Calculated properties

According to r2SCAN meta-GGA, TaVO5 (space group #14) has a clamped-ion dielectric permittivity ε(∞) of 4.39, an ε_ionic of 27.3, a refractive index n of 2.10, a Δn of 0.037, a below-gap reflectance of 0.125 and an α_e of 14.5 Å³ per formula unit.
According to r2SCAN meta-GGA, RbCu2TaTe4 (space group Ama2) has a clamped-ion dielectric permittivity ε(∞) of 6.90.
According to HSE06 hybrid DFT, Tl2GeSe3 (space group #2) has a clamped-ion dielectric permittivity ε(∞) of 8.06, a refractive index n of 2.84, a Δn of 0.330, a below-gap reflectance of 0.230 and an α_e of 29.2 Å³ per formula unit.
At the HSE06 hybrid DFT level, KFeMo2O8 (space group #15) shows a clamped-ion dielectric permittivity ε(∞) of 3.32, a refractive index n of 1.82, a Δn of 0.115, a below-gap reflectance of 0.085 and an α_e of 20.7 Å³ per formula unit.
At the HSE06 hybrid DFT level, scheelite-type neodymium orthoarsenate shows a clamped-ion dielectric permittivity ε(∞) of 3.54, a refractive index n of 1.88, a Δn of 0.024, a below-gap reflectance of 0.094 and an α_e of 8.35 Å³ per formula unit.
According to HSE06 hybrid DFT, Ba8Sb4H2O (space group #139) has a clamped-ion dielectric permittivity ε(∞) of 7.72, a refractive index n of 2.78, a Δn of 0.070, a below-gap reflectance of 0.222 and an α_e of 83.7 Å³ per formula unit.
According to r2SCAN meta-GGA, Ba4Sn3O10 (space group I4/mmm) has a clamped-ion dielectric permittivity ε(∞) of 4.19, an ε_ionic of 13.2, a refractive index n of 2.05, a Δn of 0.008, a below-gap reflectance of 0.118 and an α_e of 31.5 Å³ per formula unit.
At the r²SCAN and r²SCAN+rVV10 level, KAsSe2 (space group Cc) shows a clamped-ion dielectric permittivity ε(∞) of 5.14, an ε_ionic of 2.76, a refractive index n of 2.27, a Δn of 0.399, a below-gap reflectance of 0.150 and an α_e of 16.7 Å³ per formula unit.